Simulation summary

r2SCAN run on Al2TaTi3C2 (P3m1) finished: total magnetic moment = 0.00 μB per formula unit
r2SCAN run on Al2Co3Hf (P-3m1) finished: total magnetic moment = 0.00 μB per formula unit
PBE run on U5Sb3Te (P63/mcm) finished: total magnetic moment = 14.43 μB per formula unit
r2SCAN run on Pt3MnO6 (Cmmm) finished: total magnetic moment = 0.00 μB per formula unit
r2SCAN run on NiPSe3 (C2/m) (remark: not the ground state) finished: total magnetic moment = 2.00 μB per formula unit
r2SCAN run on AgIrY4 (F-43m) finished: total magnetic moment = 0.00 μB per formula unit
SCAN run on Fe3Mn3Ge2 (P-6m2) finished: total magnetic moment = 13.64 μB per formula unit
r2SCAN run on RuMn2Ti2 (R-3m) (remark: doubtful; another spin order may be lower) finished: total magnetic moment = 4.61 μB per formula unit
r2SCAN run on Te2Se (P21212) finished: total magnetic moment = 0.00 μB per formula unit
r2SCAN run on NiBe4Zn (F-43m) finished: total magnetic moment = 0.00 μB per formula unit
HSE06 run on Cu7HfGeMo3O20 (P1) (remark: the magnetic order is undecided) finished: total magnetic moment = 7.00 μB per formula unit
r2SCAN+U+rVV10 run on V3TeCl7 (P3m1) finished: total magnetic moment = 0.00 μB per formula unit